DFT results

Q: What does DFT-LDA give for rhombohedral MoSi4C5 (space group R3m, No. 160) (+1% (0001) biaxial strain, out-of-plane dimension fixed)?
A: The density of states N(E) averaged over approximately EF ± 0.2 eV is 0.134 states/eV per atom.

Q: What does DFT-LDA give for cubic triiron tetrasulfide (space group Fd-3m, No. 227) (remark: doubtful: it includes the strain energy of another functional's geometry)?
A: The E_form is -0.64 eV/atom.

Q: What does r2SCAN-L give for Sc6CuAuAl4 (space group I4/mmm)?
A: The E_form is -0.48 eV/atom.

Task: estimate the r²SCAN result for hexagonal Zr6NiGa2 (space group P-62m, No. 189).
Answer: magnetization 0.046 T and spin polarization at EF -19 %

Task: estimate the r2SCAN+rVV10 result for hexagonal Ca3As2P (space group P-62m, No. 189).
Answer: Ca c-axis RMS displacement at 298 K 0.092 angstrom, √⟨u_⊥c²⟩ of Ca at 298 K 0.092 angstrom, As c-axis RMS displacement at 298 K 0.086 angstrom, √⟨u_⊥c²⟩ of As at 298 K 0.093 angstrom, P c-axis RMS displacement at 298 K 0.085 angstrom and √⟨u_⊥c²⟩ of P at 298 K 0.093 angstrom

Task: estimate the r²SCAN result for Y3HfAl8 (space group R3m).
Answer: bare intraband plasma frequency ħω_p 3.06 eV, lowest unscreened intraband plasma energy over electric-field directions 2.62 eV, lowest plasmon energy 14.97 eV, solar absorptance αs (opaque) 41 %, visible transmittance T_vis at a film thickness of 10 nm 14 % and bandwidth of hyperbolic dispersion 0.00 eV

Q: What does r²SCAN give for a self-trapped electron polaron in heidornite (Na2Ca3B5O8(SO4)2(OH)2Cl)?
A: The trapping energy is 1.09 eV, the trap level below the conduction band edge is 3.90 eV, the distortion energy E_dist is 2.81 eV and the hopping energy barrier E_hop is 1.09 eV.

Task: estimate the HSE result for monoclinic Ca2PtRhF8 (space group C2/m, No. 12).
Answer: calculated electronic band gap 2.08 eV